DFT results

Task: estimate the DFT-r2SCAN result for AgTeF6 [P-31c].
Answer: states at the Fermi level per eV per atom of its element (Ag 4d) 0.28, states at the Fermi level per eV per atom of its element (Te 5s) 0.58, states at the Fermi level per eV per atom of its element (Te 5p) 0.011 and states at the Fermi level per eV per atom of its element (F 2p) 0.16

Q: What does DFT-r2SCAN give for hexagonal CeAgPb intermetallic [P6_3mc]?
A: The states at the Fermi level per eV per atom of its element (Ce 5d) is 0.055, the states at the Fermi level per eV per atom of its element (Ce 4f) is 0.030, the states at the Fermi level per eV per atom of its element (Ag 4d) is 0.005, the states at the Fermi level per eV per atom of its element (Pb 6s) is 0.00 and the states at the Fermi level per eV per atom of its element (Pb 6p) is 0.025.

Task: estimate the DFT-r2SCAN result for rhombohedral lutetium scandium oxide (LuScO2) [R-3m].
Answer: states at the Fermi level per eV per atom of its element (Lu 5d) 0.083, states at the Fermi level per eV per atom of its element (Lu 4f) 0.001, states at the Fermi level per eV per atom of its element (Sc 3d) 0.52 and states at the Fermi level per eV per atom of its element (O 2p) 0.014

Q: What does DFT-r2SCAN give for cubic scandium iridium silicide (Sc4Ir7Si6) [Im-3m]?
A: The states at the Fermi level per eV per atom of its element (Sc 3d) is 0.44, the states at the Fermi level per eV per atom of its element (Ir 5d) is 0.41 and the states at the Fermi level per eV per atom of its element (Si 3p) is 0.14.